{"formula": "cubic MnFeCoSi", "sg": "F4̄3m", "xc": "DFT-r2SCAN", "unit cell volume [Å³]": 172.2, "number of formula units Z": 4, "volume per atom [Å³]": 10.76}
{"formula": "LuNbO4", "sg": "I41/amd", "xc": "PET-OMAD-S (machine-learned potential)", "volume of the conventional unit cell (Z = 4) [Å³]": 338.6, "volume per atom [Å³]": 14.11}
{"formula": "tetragonal Hf₄RhAg", "sg": "P4/mmm", "xc": "HSEsol", "cell volume (Z = 1) [Å³]": 115.6}
{"formula": "tetragonal lithium azide", "sg": "I4/mcm", "xc": "PET-MAD-S 1.6 (machine-learned potential)", "volume of the conventional unit cell [Å³]": 170.0, "number of atoms in the cell": 16}